{"formula": "AgCrK3O8Se", "sg": "P3m1", "xc": "PBE", "unit cell volume [Å³]": 238.5, "number of atoms in the cell": 14}
{"formula": "GeO12Sn5", "sg": "Pmmm", "xc": "r²SCAN+rVV10", "unit cell volume (36 atoms) [Å³]": 416.9}
{"formula": "BaCaO6Sn2", "sg": "P4/mmm", "xc": "PBEsol", "unit cell volume [Å³]": 135.1, "number of formula units Z": 1}
{"formula": "Al3Ca10O50Si10Ta3Ti4", "sg": "P-1", "xc": "r2SCAN", "unit cell volume [Å³]": 916.8, "number of atoms in the cell": 80}
{"formula": "Al4InGaP4As2", "sg": "Cm", "xc": "GFN1-xTB (tight binding)", "unit cell volume (Z = 2) [Å³]": 536.1, "volume per atom [Å³]": 22.34}
{"formula": "MoN6Nb2Ta2V", "sg": "P-6", "xc": "PBEsol", "unit cell volume [Å³]": 129.3, "number of formula units Z": 1, "volume per atom [Å³]": 10.77}
{"formula": "Fe2LiNiO4", "sg": "P1", "xc": "r²SCAN+U", "unit cell volume [Å³]": 74.64, "number of atoms in the cell": 8}
{"formula": "MgPd6Ta", "sg": "P4/mmm", "xc": "PBEsol", "unit cell volume (Z = 1) [Å³]": 119.3}
{"formula": "P2Rh", "sg": "Pa-3", "xc": "optB86b-vdW", "unit cell volume (12 atoms) [Å³]": 183.6}
{"formula": "AlH4Na", "sg": "Cmcm", "xc": "r2SCAN", "unit cell volume [Å³]": 314.3, "number of formula units Z": 4, "volume per atom [Å³]": 13.10}
{"formula": "Si4Ti3Zr", "sg": "Pm", "xc": "RPBE", "unit cell volume [Å³]": 128.0, "number of formula units Z": 1}
{"formula": "ClCsO6Pd", "sg": "P312", "xc": "r2SCAN", "unit cell volume [Å³]": 138.7, "number of atoms in the cell": 9}
{"formula": "Bi4SeY5", "sg": "I4/m", "xc": "PBEsol", "unit cell volume (Z = 2) [Å³]": 578.3}
{"formula": "ε-H2Ti", "xc": "r2SCAN", "unit cell volume (6 atoms) [Å³]": 42.60}
{"formula": "Br2I4MoRb2", "sg": "I4/mmm", "xc": "AM05", "unit cell volume (Z = 2) [Å³]": 712.4}
{"formula": "CaHf3N4", "sg": "C2/m", "xc": "r2SCAN", "unit cell volume (Z = 2) [Å³]": 193.4}
{"formula": "Ag7Al3Sr2", "sg": "P2/m", "xc": "r2SCAN", "unit cell volume (12 atoms) [Å³]": 250.2}
{"formula": "InGaAl2O6", "sg": "R3", "xc": "SevenNet-l3i5+D3(BJ) (machine-learned potential)", "unit cell volume (hexagonal axes) [Å³]": 294.6, "number of formula units Z": 3, "volume per atom [Å³]": 9.821}
{"formula": "Sc3TiCo4", "sg": "Im-3m", "xc": "r2SCAN", "unit cell volume [Å³]": 238.6, "number of formula units Z": 2, "volume per atom [Å³]": 14.91}
{"formula": "B3CaO7Sc", "sg": "P2_1", "xc": "r2SCAN", "unit cell volume [Å³]": 210.2, "number of formula units Z": 2}
{"formula": "FeGePb", "sg": "Ima2", "xc": "PBEsol", "unit cell volume (12 atoms) [Å³]": 208.5, "volume per atom [Å³]": 17.38}
{"formula": "AcO4Ta", "sg": "Cmc2_1", "xc": "r2SCAN", "unit cell volume [Å³]": 341.5, "number of atoms in the cell": 24}
{"formula": "Co2Mg3Y4", "sg": "P2/m", "xc": "r2SCAN", "unit cell volume (Z = 1) [Å³]": 215.3, "volume per atom [Å³]": 23.92}
{"formula": "Ag2Al2SSe3", "sg": "P3m1", "xc": "PET-OMAD-S+D3(BJ) (machine-learned potential)", "unit cell volume (8 atoms) [Å³]": 178.4}
{"formula": "HgI2", "sg": "Pna2_1", "xc": "r²SCAN+rVV10", "unit cell volume (12 atoms) [Å³]": 481.8}
{"formula": "Dy4GaS9Sb", "sg": "Aea2", "xc": "PBE", "unit cell volume (120 atoms) [Å³]": 2666}
{"formula": "GaPtZr", "sg": "P-62m", "xc": "r2SCAN", "unit cell volume [Å³]": 158.3, "number of atoms in the cell": 9}
{"formula": "AuHLaSi", "sg": "P3m1", "xc": "PBEsol", "unit cell volume [Å³]": 66.92, "number of formula units Z": 1}
{"formula": "Fe3Sb", "sg": "P63/mmc", "xc": "r2SCAN", "unit cell volume (8 atoms) [Å³]": 114.9}
{"formula": "BrClSb2Se2", "sg": "Pm", "xc": "HSE06+D3", "unit cell volume (6 atoms) [Å³]": 177.2}
{"formula": "HgMgS2", "sg": "P4/mmm", "xc": "PBE", "unit cell volume [Å³]": 80.07, "number of formula units Z": 1}
{"formula": "CuNi2Se4", "sg": "C2/m", "xc": "PBEsol", "unit cell volume [Å³]": 233.2, "number of atoms in the cell": 14, "volume per atom [Å³]": 16.65}